[r²SCAN] Nb2Pt9Al (No. 123): real relative permittivity (n² − k²) at 633 nm = 15, optical dielectric constant (imaginary part, 633 nm) = 33
[r²SCAN] Hf2ZrNi2AuZn3 (Amm2): real relative permittivity (n² − k²) at 633 nm = 12, optical dielectric constant (imaginary part, 633 nm) = 31
[r²SCAN] BaZn2GeSi (No. 107): real relative permittivity (n² − k²) at 633 nm = 7.9, optical dielectric constant (imaginary part, 633 nm) = 23
[r²SCAN] Sc2FeAgC (No. 123): real relative permittivity (n² − k²) at 633 nm = 4.0, optical dielectric constant (imaginary part, 633 nm) = 14
[r²SCAN] BaAgGa2Si (Imm2): real relative permittivity (n² − k²) at 633 nm = 7.9, optical dielectric constant (imaginary part, 633 nm) = 18
[r²SCAN] ScHfRh (No. 129): real relative permittivity (n² − k²) at 633 nm = 1.7, optical dielectric constant (imaginary part, 633 nm) = 19
[r²SCAN] Ca3ZnAl (No. 63): real relative permittivity (n² − k²) at 633 nm = -7.9, optical dielectric constant (imaginary part, 633 nm) = 7.9
[r²SCAN] Sc2HfZrP4 (No. 10): real relative permittivity (n² − k²) at 633 nm = 5.2, optical dielectric constant (imaginary part, 633 nm) = 7.9